Computed values

- PdCuO2 in R-3m: PBEsol+DMFT electronic heat capacity coefficient γ 17.392 mJ/(mol K²)
- IrZn2Ga in P63/mmc: r2SCAN meta-GGA energy above hull 28 meV/atom, cohesive energy 3.55 eV/atom, states at Fermi level 0.46 per eV per atom, unenhanced Sommerfeld coefficient 4.32 mJ/(mol K²), density 10.62 g/cm³, formation energy with spin-orbit coupling -0.321 eV/atom
- amorphous TiScZrOx (Ti:Sc:Zr = 85:10:5): r²SCAN+rVV10 (remark: a learned potential made the glass) vibrational entropy at 300 K 2.06 k_B per atom, zero-point energy 74.1 meV/atom
- Fr2Am3O6 in C2/m: r2SCAN meta-GGA energy above hull 0.0 meV/atom, states at Fermi level 0.33 per eV per atom, unenhanced Sommerfeld coefficient 8.5 mJ/(mol K²), density 8.85 g/cm³, formation energy with spin-orbit coupling -2.722 eV/atom
- YNi2Al in Pmmn: r2SCAN meta-GGA energy above hull 37 meV/atom, cohesive energy 4.78 eV/atom, states at Fermi level 0.61 per eV per atom, unenhanced Sommerfeld coefficient 5.76 mJ/(mol K²), density 5.80 g/cm³
- Ba2Zn4SnSi3 in P4mm: r2SCAN meta-GGA energy above hull 22 meV/atom, cohesive energy 3.08 eV/atom, states at Fermi level 0.16 per eV per atom, unenhanced Sommerfeld coefficient 3.8 mJ/(mol K²), density 5.64 g/cm³, formation energy with spin-orbit coupling -0.360 eV/atom
- Ca2Pd2Cd in Immm: r2SCAN meta-GGA energy above hull 0.0 meV/atom, cohesive energy 3.36 eV/atom, states at Fermi level 0.40 per eV per atom, unenhanced Sommerfeld coefficient 4.75 mJ/(mol K²), density 5.95 g/cm³
- TlPb3S4 in Pmmm: r²SCAN+rVV10 energy above hull 21 meV/atom, cohesive energy 3.56 eV/atom, states at Fermi level 0.22 per eV per atom, unenhanced Sommerfeld coefficient 4.24 mJ/(mol K²), density 7.70 g/cm³, formation energy with spin-orbit coupling -0.462 eV/atom
- MgZn4In in F-43m: r2SCAN meta-GGA energy above hull 74 meV/atom, cohesive energy 1.68 eV/atom, states at Fermi level 0.37 per eV per atom, unenhanced Sommerfeld coefficient 5.22 mJ/(mol K²), density 6.52 g/cm³
- PdGaSb in F-43m: r2SCAN meta-GGA energy above hull 117 meV/atom, cohesive energy 3.50 eV/atom, states at Fermi level 0.32 per eV per atom, unenhanced Sommerfeld coefficient 2.28 mJ/(mol K²), density 8.07 g/cm³, formation energy with spin-orbit coupling -0.337 eV/atom
- Nb3W4Mo in P4/mmm, -3% uniaxial strain along [110]: PBEsol+DMFT electronic heat capacity coefficient γ 9.384 mJ/(mol K²)
- amorphous Zr–Ca–Ti–P (51 at.% Zr, 28 at.% Ca, 16 at.% Ti and 5 at.% P): r2SCAN meta-GGA (remark: a learned potential made the glass; the alloy has partly unmixed) vibrational entropy at 300 K 4.57 k_B per atom, zero-point energy 26.5 meV/atom
- Ga3Al5O12 in Cm: r²SCAN, harmonic, at constant volume harmonic heat capacity at 298 K by r2SCAN 334 J/(mol K)
- HfTa2Al2 in P4/mbm: r2SCAN meta-GGA energy above hull 76 meV/atom, cohesive energy 6.19 eV/atom, states at Fermi level 0.48 per eV per atom, unenhanced Sommerfeld coefficient 5.65 mJ/(mol K²), density 11.21 g/cm³, formation energy with spin-orbit coupling -0.299 eV/atom
- Y4AsTe3 in Cmmm: DFT (PBEsol) lowest optical phonon at the zone centre (negative if imaginary) 51.00 cm⁻¹, mean linear thermal expansion coefficient at 300 K 11.70 10⁻⁶/K, mean Grüneisen parameter at 300 K 1.630, heat capacity at constant pressure at 300 K 198.32 J/(mol K), entropy at 298.15 K 316.72 J/(mol K)
- Tb10B2Br15 in P-1: r²SCAN+rVV10 energy above hull 0.0 meV/atom, states at Fermi level 0.30 per eV per atom, unenhanced Sommerfeld coefficient 18.9 mJ/(mol K²), density 6.18 g/cm³
- BaNiGe in C2/m: r2SCAN meta-GGA energy above hull 0.0 meV/atom, cohesive energy 4.07 eV/atom, states at Fermi level 0.58 per eV per atom, unenhanced Sommerfeld coefficient 4.11 mJ/(mol K²), density 5.89 g/cm³
- MnRh4Ir in Cmmm: r2SCAN meta-GGA energy above hull 14 meV/atom, cohesive energy 5.51 eV/atom, states at Fermi level 0.95 per eV per atom, unenhanced Sommerfeld coefficient 13.44 mJ/(mol K²), density 13.27 g/cm³, formation energy with spin-orbit coupling -0.160 eV/atom
- NdRhSi2 in Cmcm: r2SCAN meta-GGA energy above hull 6 meV/atom, states at Fermi level 0.44 per eV per atom, unenhanced Sommerfeld coefficient 4.16 mJ/(mol K²), density 6.77 g/cm³
- TbTiGe in P4/nmm: r2SCAN meta-GGA energy above hull 0.0 meV/atom, states at Fermi level 0.38 per eV per atom, unenhanced Sommerfeld coefficient 2.64 mJ/(mol K²), density 7.31 g/cm³, net moment without 4f moments 0.47 μB per formula unit
- In8Ge6BPO28 in Cm: r²SCAN, harmonic, at constant volume harmonic heat capacity at 298 K by r2SCAN 788 J/(mol K)
- CaY3Pd4 in P4/mmm: r2SCAN meta-GGA energy above hull 22 meV/atom, cohesive energy 4.70 eV/atom, states at Fermi level 0.53 per eV per atom, unenhanced Sommerfeld coefficient 10.00 mJ/(mol K²), density 7.10 g/cm³
- MgNiAs in Pnma: r2SCAN meta-GGA energy above hull 27 meV/atom, cohesive energy 3.58 eV/atom, states at Fermi level 0.46 per eV per atom, unenhanced Sommerfeld coefficient 3.24 mJ/(mol K²), density 5.85 g/cm³
- Y2Ge in P-62m: r2SCAN meta-GGA energy above hull 38 meV/atom, cohesive energy 4.83 eV/atom, states at Fermi level 0.32 per eV per atom, unenhanced Sommerfeld coefficient 2.28 mJ/(mol K²), density 5.36 g/cm³